Calculated properties

We ran DFT-HSE06 on the Ba_Hf-Sr_Hf associate in monoclinic hafnia and found that its pair binding energy (EF = Ev + Eg/2, positive means attraction) is -0.43 eV and its pair binding energy (n-type limit, EF = Ec, positive means attraction) is -0.43 eV.

When the C_Al-Si_Al associate in corundum (aluminum oxide) is calculated with DFT-HSE06 (remark: C_Al–Si_Al(-4) can rearrange into a lower defect; C_Al–Si_Al(-4) has rearranged away from the named sites; the host may rearrange around C_Al–Si_Al(-4); C_Al–Si_Al(-4) may not be converged; the host may rearrange around C_Al(-3)), the pair binding energy (C_Al[3-] + Si_Al[-] ⇌ (C_Al–Si_Al)[4-], positive means attraction) is 2.95 eV.